r2SCAN+rVV10 gives monoclinic RhGeTe4 (space group P2/m, #10) a Wulff-averaged surface energy of 0.46 J m⁻², a surface area fraction of the dominant form on the equilibrium crystal shape of 42 %, a flatness of the Wulff polyhedron of 2.05, an elongation ratio of the Wulff shape of 1.02, a Wadell sphericity of the Wulff polyhedron of 0.85 and a ΔEf (5 nm particle) of -0.146 eV/atom.

r²SCAN gives LaNb3O6 (space group P6322) a Wulff-averaged surface energy of 1.74 J m⁻², a surface area fraction of the dominant form on the equilibrium crystal shape of 38 %, a flatness of the Wulff polyhedron of 1.06, an elongation ratio of the Wulff shape of 1, a Wadell sphericity of the Wulff polyhedron of 0.93 and a ΔEf (5 nm particle) of -2.797 eV/atom.